DFT results

- HfAt2O7 (Cmcm): DFT (r2SCAN) mean electron mass 1.40 electron masses
- SnK6Br8 (R-3): r2SCAN+rVV10 vibrational free energy (50 K) 15 meV/atom, vibrational free energy (100 K) 6 meV/atom, vibrational free energy (200 K) -26 meV/atom, vibrational free energy (298 K) -70 meV/atom, vibrational free energy (600 K) -251 meV/atom, vibrational free energy (1000 K) -551 meV/atom
- RhTe6Br3 (R-3c): r2SCAN+rVV10 and r2SCAN mean longitudinal polar phonon 15 meV
- ZnBa2Ge2O7 (P-42_1m): DFT (r2SCAN) (remark: signs depend on the cell's orientation) ions' part of the Pockels coefficient (r41) 0.74 pm/V, ions' part of the Pockels coefficient (r63) 0.20 pm/V
- Mg3WO6 (R-3), interstitial O, in the growth that favours it most: r2SCAN with HSE06 band edges formation energy with Fermi level in mid gap 2.63 eV
- SnTeSe4 (C2/m), T = 600 K: r2SCAN+rVV10 median speed (heat carriers along the worst direction) 1.1 km/s, median lifetime (heat carriers along the worst direction) 25 ps
- Ca3Al3NbSi2O14 (P321), Ti on Al's site: r2SCAN with HSE06 band edges emission width at 300 K (hole capture at charge 0) 0.72 eV
- MgNiSi2O6 (P21/c): r2SCAN+U energy of formation -2.76 eV per atom